DFT results

r2SCAN with HSE06 band edges gives an oxygen-site vacancy in monoclinic Ba2SrWO6 [C2/m] (8j, frac. coords. 0.04 0.27 0.32) (remark: further charges may be stable) a zero-phonon line for hole capture in charge state +1 of 3.43 eV, a d_FC (hole capture, initial charge state +1) of 0.89 eV, an average phonon energy ⟨ħω⟩ for hole trapping at a defect of charge +1 of 80 meV, a Huang–Rhys factor (lower bound) for hole capture in the +1 charge state of 11.1, a ΔE_b (classical, nonradiative hole capture, q = +1) of 1.83 eV and a PL peak position for radiative hole capture by the +1 charge state of 2.55 eV.
r2SCAN with HSE06 band edges predicts that a silicon substitutional on vanadium in zircon-type scandium orthovanadate [I4_1/amd] (remark: further charges may be stable) has a zero-phonon transition energy for electron capture by the q = 0 defect of 3.10 eV, a lattice relaxation energy for electron capture by the 0 charge state of 1.02 eV, a mean phonon energy E_ph for capture of an electron by the 0 charge state of 63 meV, a lower bound to the Huang-Rhys S factor for electron capture at a centre in charge state 0 of 16.1, a classical energy barrier to non-radiative electron capture by the defect in charge state 0 of 1.07 eV and a photoluminescence peak energy for radiative recombination of a conduction-band electron with the defect in charge state 0 of 2.09 eV.
r2SCAN with HSE06 band edges gives F on S's site in CuInSiS4 [I-4] a zero-phonon line for hole capture in charge state 0 of 1.69 eV, a d_FC (hole capture, initial charge state 0) of 0.62 eV, an average phonon energy ⟨ħω⟩ for hole trapping at a defect of charge 0 of 24 meV, a ΔE_b (classical, nonradiative hole capture, q = 0) of 0.46 eV, a PL peak position for radiative hole capture by the 0 charge state of 1.07 eV and an emission linewidth at 300 K for hole capture by the 0 charge state of 0.44 eV.
r2SCAN with HSE06 band edges gives an oxygen interstitial in monazite-type bismuth(III) phosphate [P2_1/c] (remark: further charges may be stable) a zero-phonon transition energy for electron capture by the q = -1 defect of 3.03 eV, a lattice relaxation energy for electron capture by the -1 charge state of 2.24 eV, a mean phonon energy E_ph for capture of an electron by the -1 charge state of 65 meV and a classical energy barrier to non-radiative electron capture by the defect in charge state -1 of 0.07 eV.
r2SCAN+rVV10 with HSE06 band edges gives a carbon substitutional on bismuth in orthorhombic Ba2MgBi2 [Cmc2_1] (4a site at (0, 0.17, 0.73)) a zero-phonon transition energy for electron capture by the q = 0 defect of 0.48 eV, a lattice relaxation energy for electron capture by the 0 charge state of 0.40 eV, a mean phonon energy E_ph for capture of an electron by the 0 charge state of 16 meV, a lower bound to the Huang-Rhys S factor for electron capture at a centre in charge state 0 of 25.4 and a classical energy barrier to non-radiative electron capture by the defect in charge state 0 of 0.00 eV.
r2SCAN with HSE06 band edges predicts that a silicon substitutional on vanadium in monoclinic Ca2V2O7 (calcium pyrovanadate) [C2/m] (remark: further charges may be stable) has a zero-phonon transition energy for electron capture by the q = 0 defect of 3.17 eV, a lattice relaxation energy for electron capture by the 0 charge state of 1.01 eV, a mean phonon energy E_ph for capture of an electron by the 0 charge state of 66 meV, a lower bound to the Huang-Rhys S factor for electron capture at a centre in charge state 0 of 15.3, a classical energy barrier to non-radiative electron capture by the defect in charge state 0 of 1.16 eV and a photoluminescence peak energy for radiative recombination of a conduction-band electron with the defect in charge state 0 of 2.17 eV.
r2SCAN with HSE06 band edges gives a silicon substitutional on nitrogen in monoclinic Y2(CN2)3 (yttrium cyanamide) [C2/m] (Wyckoff 4i, at 0.31 0 0.67 in direct coordinates) (remark: further charges may be stable) a zero-phonon line for hole capture in charge state -1 of 1.94 eV, a d_FC (hole capture, initial charge state -1) of 0.70 eV, an average phonon energy ⟨ħω⟩ for hole trapping at a defect of charge -1 of 48 meV, a PL peak position for radiative hole capture by the -1 charge state of 1.24 eV and an emission linewidth at 300 K for hole capture by the -1 charge state of 0.51 eV.
r2SCAN with HSE06 band edges predicts that a chlorine substitutional on oxygen in monoclinic Li2Ti6O13 (lithium hexatitanate) [C2/m] (Wyckoff 4i, at 0.16 0 0.9 in direct coordinates) (remark: further charges may be stable) has a zero-phonon line for hole capture in charge state 0 of 3.88 eV, a d_FC (hole capture, initial charge state 0) of 0.71 eV, an average phonon energy ⟨ħω⟩ for hole trapping at a defect of charge 0 of 85 meV, a Huang–Rhys factor (lower bound) for hole capture in the 0 charge state of 8.3, a ΔE_b (classical, nonradiative hole capture, q = 0) of 3.57 eV and a PL peak position for radiative hole capture by the 0 charge state of 3.18 eV.
r2SCAN+rVV10 with HSE06 band edges gives Cd vacancy in Mg2Cd2Te3Se [C2] (remark: further charges may be stable) a zero-phonon transition energy for electron capture by the q = -1 defect of 1.06 eV, a lattice relaxation energy for electron capture by the -1 charge state of 0.42 eV, a mean phonon energy E_ph for capture of an electron by the -1 charge state of 20 meV, a lower bound to the Huang-Rhys S factor for electron capture at a centre in charge state -1 of 21.2, a classical energy barrier to non-radiative electron capture by the defect in charge state -1 of 0.25 eV and a photoluminescence peak energy for radiative recombination of a conduction-band electron with the defect in charge state -1 of 0.64 eV.
DD-RSH-CAM gives an arsenic substitutional on germanium in high-temperature germanium(IV) selenide (crystallographic site 4e, x/a = 0.16, y/b = 0.5, z/c = 0.3) a zero-phonon transition energy for electron capture by the q = +1 defect of 1.64 eV, a lattice relaxation energy for electron capture by the +1 charge state of 0.69 eV, a mean phonon energy E_ph for capture of an electron by the +1 charge state of 24 meV, a lower bound to the Huang-Rhys S factor for electron capture at a centre in charge state +1 of 28.3, a classical energy barrier to non-radiative electron capture by the defect in charge state +1 of 0.33 eV and a photoluminescence peak energy for radiative recombination of a conduction-band electron with the defect in charge state +1 of 0.95 eV.